Compound; Space group; Theory; Result
ZrLa2SrO6; R3, #146; r²SCAN; "maximum longitudinal piezoelectric stress coefficient 1.21 C/m²; maximum d_33 over all directions 10.6 pC/N; largest shear piezoelectric strain coefficient 9.7 pC/N; hydrostatic piezoelectric strain coefficient (magnitude) 9.9 pC/N; maximum longitudinal g coefficient 56.4 mV m/N; maximum k_t² 6.6 %"
Cd3HgTe4; P-43m, #215; r2SCAN+rVV10 and r2SCAN; "maximum longitudinal piezoelectric stress coefficient 0.11 C/m²; maximum d_33 over all directions 2.8 pC/N; largest shear piezoelectric strain coefficient 4.8 pC/N; hydrostatic piezoelectric strain coefficient (magnitude) 0.0 pC/N; maximum longitudinal g coefficient 23.5 mV m/N; maximum k_t² 0.1 %"
CdCuAgSiS4; I-4, #82; r²SCAN; "maximum longitudinal piezoelectric stress coefficient 0.34 C/m²; maximum d_33 over all directions 5.6 pC/N; largest shear piezoelectric strain coefficient 10.7 pC/N; hydrostatic piezoelectric strain coefficient (magnitude) 0.0 pC/N; maximum longitudinal g coefficient 64.2 mV m/N; maximum k_t² 1.2 %"
BiCa4AsO; I4mm, #107; r²SCAN; "maximum longitudinal piezoelectric stress coefficient 0.69 C/m²; maximum d_33 over all directions 9.0 pC/N; largest shear piezoelectric strain coefficient 8.5 pC/N; hydrostatic piezoelectric strain coefficient (magnitude) 5.3 pC/N; maximum longitudinal g coefficient 66.0 mV m/N; maximum k_t² 4.1 %"
SrS2O6; R3; r2SCAN+rVV10 and r2SCAN; "maximum longitudinal piezoelectric stress coefficient 0.14 C/m²; hydrostatic piezoelectric strain coefficient (magnitude) 6.7 pC/N; maximum k_t² 1.9 %; maximum thickness-shear electromechanical coupling coefficient k² 9.9 %; thin-film piezo coefficient e31f (max.) 0.25 C/m²; largest energy harvesting figure of merit e_31,f²/ε 1.7 GPa"
MgCdSe2; P-4m2; r2SCAN+rVV10 and r2SCAN; "maximum longitudinal piezoelectric stress coefficient 0.27 C/m²; maximum d_33 over all directions 5.8 pC/N; largest shear piezoelectric strain coefficient 10.7 pC/N; hydrostatic piezoelectric strain coefficient (magnitude) 0.0 pC/N; maximum longitudinal g coefficient 79.7 mV m/N; maximum k_t² 1.2 %"
aluminate sodalite Al6Sr4O12Se; -; r²SCAN; "maximum longitudinal piezoelectric stress coefficient 0.60 C/m²; maximum d_33 over all directions 7.0 pC/N; largest shear piezoelectric strain coefficient 12.1 pC/N; hydrostatic piezoelectric strain coefficient (magnitude) 0.0 pC/N; maximum longitudinal g coefficient 80.9 mV m/N; maximum k_t² 3.0 %"
hardystonite (ZnCa2Si2O7); -; r²SCAN; "maximum longitudinal piezoelectric stress coefficient 0.07 C/m²; maximum d_33 over all directions 1.7 pC/N; largest shear piezoelectric strain coefficient 5.4 pC/N; hydrostatic piezoelectric strain coefficient (magnitude) 0.0 pC/N; maximum longitudinal g coefficient 18.3 mV m/N; maximum k_t² 0.0 %"
KIO2F2; Pca2_1, #29; r²SCAN; "maximum longitudinal piezoelectric stress coefficient 0.56 C/m²; maximum d_33 over all directions 24.9 pC/N; largest shear piezoelectric strain coefficient 28.9 pC/N; hydrostatic piezoelectric strain coefficient (magnitude) 12.7 pC/N; maximum longitudinal g coefficient 415 mV m/N; maximum k_t² 14.7 %"
CuAlS2; P-4m2; r²SCAN; "maximum longitudinal piezoelectric stress coefficient 0.11 C/m²; maximum d_33 over all directions 1.1 pC/N; largest shear piezoelectric strain coefficient 2.2 pC/N; hydrostatic piezoelectric strain coefficient (magnitude) 0.0 pC/N; maximum longitudinal g coefficient 14.9 mV m/N; maximum k_t² 0.1 %"
wurtzite LaN; -; r²SCAN; "maximum longitudinal piezoelectric stress coefficient 1.99 C/m²; maximum d_33 over all directions 82.8 pC/N; largest shear piezoelectric strain coefficient 87.0 pC/N; hydrostatic piezoelectric strain coefficient (magnitude) 24.1 pC/N; maximum longitudinal g coefficient 234 mV m/N; maximum k_t² 21.4 %"
Mo2Sr3N6; Imm2, #44; r²SCAN; "maximum longitudinal piezoelectric stress coefficient 1.82 C/m²; maximum d_33 over all directions 214 pC/N; largest shear piezoelectric strain coefficient 213 pC/N; hydrostatic piezoelectric strain coefficient (magnitude) 91.6 pC/N; maximum longitudinal g coefficient 433 mV m/N; maximum k_t² 34.4 %"
InAlN2; I-42d; r²SCAN; "maximum longitudinal piezoelectric stress coefficient 0.70 C/m²; maximum d_33 over all directions 2.7 pC/N; largest shear piezoelectric strain coefficient 5.0 pC/N; hydrostatic piezoelectric strain coefficient (magnitude) 0.0 pC/N; maximum longitudinal g coefficient 28.9 mV m/N; maximum k_t² 1.5 %"
Cr2ScYO6; R3, #146; r2SCAN+U and HSE06; "maximum longitudinal piezoelectric stress coefficient 2.11 C/m²; maximum d_33 over all directions 13.2 pC/N; largest shear piezoelectric strain coefficient 13.5 pC/N; hydrostatic piezoelectric strain coefficient (magnitude) 8.0 pC/N; maximum longitudinal g coefficient 81.8 mV m/N; maximum k_t² 13.8 %"
Ba4GeSiS8; Pmc2_1, #26; r2SCAN+rVV10 and r2SCAN; "maximum longitudinal piezoelectric stress coefficient 0.05 C/m²; maximum d_33 over all directions 1.4 pC/N; largest shear piezoelectric strain coefficient 4.5 pC/N; hydrostatic piezoelectric strain coefficient (magnitude) 0.3 pC/N; maximum longitudinal g coefficient 12.5 mV m/N; maximum k_t² 0.0 %"
CdAg2SiTeS3; Cm, #8; r²SCAN; "maximum longitudinal piezoelectric stress coefficient 0.30 C/m²; maximum d_33 over all directions 8.3 pC/N; largest shear piezoelectric strain coefficient 16.8 pC/N; hydrostatic piezoelectric strain coefficient (magnitude) 1.0 pC/N; maximum longitudinal g coefficient 94.2 mV m/N; maximum k_t² 1.2 %"